Calculated properties

* RuCo₇ in P6̄m2: SevenNet-l3i5 (machine-learned potential) conventional cell volume (8 atoms) 89.36 Å³
* CaPd₆Bi in P4/mmm: r2SCAN conventional cell volume 137.0 Å³, number of atoms in the cell 8, volume per atom 17.12 Å³
* Ba2Pd3In5 in Ibam: r2SCAN conventional cell volume (40 atoms) 1042 Å³, volume per atom 26.04 Å³
* SrAlO(BO₃) in P2₁2₁2₁: r2SCAN conventional cell volume 318.4 Å³, number of formula units Z 4
* Ta₂VRe₂ in P4/mmm: r2SCAN conventional cell volume 155.9 Å³, number of formula units Z 2
* Ga₃Al₂As₂Sb₃ in Cm: PET-OMat-S (machine-learned potential) conventional cell volume 547.4 Å³, number of formula units Z 2
* YCoP in P-6m2: r2SCAN conventional cell volume 50.94 Å³, number of formula units Z 1
* Ga₃In₂As₄Sb in Imm2: PBEsol conventional cell volume 519.3 Å³, number of atoms in the cell 20